DFT results

Formula; Symmetry; Theory; Elastic stiffness C11 [GPa]; Elastic stiffness C12 [GPa]; Elastic stiffness C13 [GPa]; Elastic stiffness C22 [GPa]; Elastic stiffness C23 [GPa]; Elastic stiffness C33 [GPa]
SrLaMgRuO6; No. 7; r2SCAN; 264; 104; 114; 227; 81.0; 257